Zr₂Si/GaN(10-10) interface by r2SCAN with HSE06 band edges (remark: this method failed its lab check) => Schottky barrier height for electrons 0.81 eV, Schottky barrier height for holes 2.34 eV
Cu₃Au(111) in contact with SnO₂(110) by r2SCAN+rVV10 with HSE06 band edges => Schottky barrier height for electrons -0.16 eV
Yb/CdS(000-1) interface by r2SCAN with HSE06 band edges (remark: this method failed a lab check: a barrier's change between two contacts on one III–V crystal; this method failed a lab check: a barrier's change between two nitrides or other such compounds on Si or Ge) => Schottky barrier height for electrons 0.126 eV, Schottky barrier height for holes 2.04 eV
P4/mmm MnIr(112) on I-42m NiSi3P4(101) by r2SCAN+rVV10 with HSE06 band edges (remark: this method failed a lab check: a barrier's change between two metals on one substrate) => Schottky barrier height for electrons 0.56 eV, Schottky barrier height for holes 0.35 eV
tetragonal TaMoN(001) on tetragonal ZnGa₂Te₄(001), coincidence cell 2 by r2SCAN+rVV10 with HSE06 band edges (remark: this method failed a lab check: a barrier's change between two metals on one substrate) => Schottky barrier height for electrons 0.627 eV, Schottky barrier height for holes 0.912 eV
Fm-3m TiN(100) on P21/m HfS3(001) by r2SCAN+rVV10 with HSE06 band edges (remark: this method failed a lab check: a barrier's change between two metals on one substrate) => Schottky barrier height for electrons 0.66 eV, Schottky barrier height for holes 1.28 eV
orthorhombic Hf₃AlN(001) on rhombohedral CuAlO₂(11-20) by r2SCAN+rVV10 with HSE06 band edges (remark: this method failed a lab check: a barrier's change between two metals on one substrate) => Schottky barrier height for electrons 0.73 eV, Schottky barrier height for holes 2.77 eV
Au(111) in contact with PbO(001) by r2SCAN+rVV10 with HSE06 band edges => Schottky barrier height for electrons 1.06 eV